Computed values

Calculations on As3Ga5Se3 (space group Pmm2) (absolute temperature 600 K) with r2SCAN+rVV10 yield a median mean free path (MFP) of heat-conducting phonons of 39 nm, a median group velocity of heat-carrying phonons of 2.1 km s⁻¹ and a median lifetime of the phonons responsible for heat conduction of 20 ps.

With r2SCAN+U, we obtain for CoNi2O6Te (space group R3) a mean atomic volume of 10.6 A^3/atom.

Calculations on Hg2Zn4S5Se (space group R3m) with DFT (r2SCAN) yield a wavenumber of the lowest-lying optical phonon at the Brillouin zone centre (negative if imaginary) of 20.69 cm⁻¹.

With DFT (r2SCAN), we obtain for Mn7C3 (space group Pnma) a largest site-resolved magnetic moment of 3.10 Bohr magnetons, a saturation magnetic polarisation J_s of 0.00 T and an abs((N_↑ − N_↓)/(N_↑ + N_↓)) at E_F of 0.00 %.